Simulation summary

## ordered InAs$_{0.5}$P$_{0.5}$ (space group I$\bar{4}$2d, No. 122)
r²SCAN results
bandgap at T = 300 K calculated with r²SCAN+rVV10: 0.48 eV